First-principles data

formula & symmetry & case & theory & remark & result & measured \\
\hline
zincblende ZnTe & - & native zinc interstitial, in the growth environment that most promotes this defect & r²SCAN+rVV10 with HSE06 band edges & - & formation energy E$_{f}$ of the defect with charge +2 for a Fermi level at the top of the valence band 0.20 eV; formation energy E$_{f}$ of the defect with charge +1 for a Fermi level at the top of the valence band 1.16 eV; formation energy E$_{f}$ of the defect with charge 0 for a Fermi level at the top of the valence band 2.36 eV; formation energy E$_{f}$ of the defect with charge -1 for a Fermi level at the top of the valence band 5.08 eV & - \\
tetragonal ZrTi$_{2}$GeO$_{8}$ & I$\bar{4}$ & constrained to the Hf$_{2}$ZrGeO$_{8}$ lattice & DFT-r2SCAN & without LO-TO splitting & top zone-centre optical mode 713 1/cm & - \\
orthorhombic Zr$_{5}$Mn & Cmmm & - & DFT-r2SCAN & - & average interband dielectric loss factor ε″ over the 800–2500 nm band 42 & - \\
trigonal Fr$_{3}$MoCl$_{6}$ & P$\bar{3}$1c & - & r²SCAN+SOC & - & magnetocrystalline anisotropy K 0.044 MJ/m³; E$_{MAE}$ 0.11 meV per magnetic atom; spin-only magnetisation 0.09 T & - \\
LaTi4N6 & Cmcm & - & DFT-r2SCAN & - & electron occupation of the 5d subshell per lanthanum atom 1.4; normalized first moment of the occupied La 5d projected density of states about E$_{F}$ -4.10 eV; electron occupation of the 4f subshell per lanthanum atom 0.3; normalized first moment of the occupied La 4f projected density of states about E$_{F}$ -3.11 eV; electron occupation of the 3d subshell per titanium atom 2.2; normalized first moment of the occupied Ti 3d projected density of states about E$_{F}$ -4.24 eV & - \\
F-43m InSb(110) on Fdd2 Ag2O3(110) & - & - & r²SCAN+rVV10 & - & work of separation 3.98 J/m^2; shortest distance across the interface 1.89 Å; dipole-induced potential shift at the interface -1.87 eV & - \\
Sr2NiMoO6 & I4/m & - & r²SCAN+U & - & Néel temperature T$_{N}$ 43 K; T$_{MF}$ 59 K; paramagnetic Curie temperature θ$_{p}$ -75 K; magnon band width 17 meV; fastest spin-wave speed 12 km s⁻¹ & Néel temperature 71 K \\
Cs2SrV4O12 & P4/mmm & electrons & HSE06+SOC & - & peak thermoelectric power factor per relaxation time at 300 K 5.0 ×10¹⁰ W/(m K² s); peak thermoelectric power factor per relaxation time at 600 K 9.8 ×10¹⁰ W/(m K² s); peak thermoelectric power factor per relaxation time at 900 K 11 ×10¹⁰ W/(m K² s) & - \\
orthorhombic Zr$_{3}$Ti$_{2}$Cu$_{3}$ & Immm & - & DFT-r2SCAN & - & paramagnetic Curie temperature θ$_{p}$ 145 K & - \\
monoclinic K$_{3}$SiSe$_{3}$ & C2/m & - & r²SCAN+rVV10 & - & C44 17.5 GPa; C55 17.3 GPa; C66 9.0 GPa; C15 5.3 GPa; C25 -0.2 GPa; C35 3.8 GPa & - \\
Sr3InRhO6 & R-3c & at 600 K & DFT-r2SCAN & - & cutoff frequency for 50% of the phonon heat transport in 100 nm grains 80 1/cm; cutoff frequency for 90% of the phonon heat transport in 100 nm grains 244 1/cm & - \\
monoclinic CsTlCoCl$_{4}$ & P2$_{1}$/m & - & r²SCAN+U+rVV10 & - & d$_{NN}$(Co–Cl) 2.26 Å; d$_{NN}$(Tl–Cl) 3.14 Å; d$_{NN}$(Cs–Cl) 3.40 Å & - \\
PbCu2(TeO3)2Cl2 & P21 & - & DFT-HSE06 & - & calculated smallest direct gap 3.41 eV; calculated electronic band gap E$_{g}$ with SOC included 3.32 eV & - \\
monoclinic Sc$_{3}$ZnGa$_{3}$ & C2/m & - & DFT-r2SCAN & - & ΔE$_{f}$ -0.63 eV/atom & - \\
hexagonal MgAl$_{2}$P$_{2}$ & P6$_{3}$/mmc & - & PBEsol+D3(BJ) & - & calculated band-gap energy 0.00 eV & - \\
Be4GeTe5 & P3m1 & - & r²SCAN+rVV10 & - & incompressibility 55 GPa & - \\
Ba2SnTe3 & C2/c & - & r²SCAN+rVV10 & has imaginary modes & most negative phonon frequency -11 1/cm; max. phonon frequency 146 1/cm; highest LO phonon frequency at Γ 146 1/cm & - \\
rhombohedral VN$_{2}$S$_{6}$ & R3 & +2.25% biaxial strain parallel to (0001), zero out-of-plane strain & r²SCAN+D3(BJ) & - & avg. NN distance r$_{NN}$ 1.776 Å; minimum first-shell distance around V 2.323 Å; first-shell V bond distance (max.) 2.329 Å & - \\
tetragonal Ca$_{2}$RhPt$_{3}$Al$_{4}$ & P$\bar{4}$m2 & - & DFT-r2SCAN & - & real part of the dielectric function at 633 nm -9.5; imaginary part of the dielectric function at 633 nm 15 & - \\
cubic LiScCuAl & F$\bar{4}$3m & - & HSE12s & - & lowest zone-centre optic mode frequency (negative when imaginary) 189.4 1/cm & - \\
monoclinic Cs$_{3}$Mn$_{4}$P$_{12}$O$_{36}$ & Cm & - & r²SCAN+U & - & paramagnetic Curie temperature θ$_{p}$ 20 K & - \\
Ca2Pt2Bi & C2/c & - & DFT-r2SCAN & - & N(E$_{F}$) 0.40 per eV per atom & - \\
triclinic HgGaAlS$_{3}$Se & P1 & -3% biaxial strain parallel to (010), zero out-of-plane strain & DFT-PBEsol & - & static dielectric constant 11.1 & - \\
amorphous Te-Si (44 at.% Si, balance Te) & - & - & r²SCAN+rVV10 & a learned potential made the glass & harmonic specific heat at 100 K 0.179 J g⁻¹ K⁻¹; harmonic specific heat at 150 K 0.218 J g⁻¹ K⁻¹; harmonic specific heat at 200 K 0.243 J g⁻¹ K⁻¹; harmonic specific heat at 250 K 0.259 J g⁻¹ K⁻¹; harmonic specific heat at 300 K 0.269 J g⁻¹ K⁻¹; harmonic specific heat at 400 K 0.281 J g⁻¹ K⁻¹ & - \\
Cr2RhC & R3m & - & DFT-r2SCAN & - & unscreened Drude plasma energy 3.47 eV; lowest-energy plasmon 11.56 eV; plasmonic quality factor −ε$_{1}$/ε$_{2}$ at 633 nm 0.31; absorptance averaged over the solar spectrum in the opaque limit 32 %; luminous transmittance of a 10 nm thick film 14 %; average interband dielectric loss factor ε″ over the 800–2500 nm band 69 & - \\
rhombohedral Ga$_{5}$Al$_{2}$P$_{3}$Sb$_{4}$ & R3m & +3% biaxial strain parallel to (0001), zero out-of-plane strain & PET-OMAD-S (machine-learned potential) & without LO-TO splitting & top zone-centre optical mode 407 1/cm & - \\
tetragonal In$_{4}$GaAs$_{5}$ & I$\bar{4}$ & - & DFT-PBEsol & - & ΔE$_{f}$ -0.22 eV/atom & - \\
rhombohedral MgSc$_{2}$SnO$_{6}$ & R3 & - & DFT-r2SCAN & - & constant-volume specific heat capacity at 298 K 0.573 J g⁻¹ K⁻¹ & - \\
orthorhombic SrBr$_{2}$ & Pnma & conduction-band electrons & HSE06+SOC & - & Seebeck coefficient at 600 K and a carrier concentration of 1e+18 cm⁻³ -445 μV K⁻¹; Seebeck coefficient at 600 K and a carrier concentration of 1e+19 cm⁻³ -253 μV K⁻¹; Seebeck coefficient at 600 K and a carrier concentration of 1e+20 cm⁻³ -87 μV K⁻¹ & - \\
hexagonal ReB$_{2}$ & - & - & DFT-PBEsol & - & calculated band-gap energy 0.00 eV & - \\
KLiMoCl6 & Cc & - & r²SCAN+U+rVV10 & - & E$_{VBM}$ − E$_{VBM}$(opposite spin) 0.72 eV; energy of the other spin channel's band edge above the conduction band minimum 1.18 eV & - \\
monoclinic Ba$_{2}$AlF$_{7}$ & C2/c & - & DFT-HSE06 & - & calculated band-gap energy 8.83 eV & - \\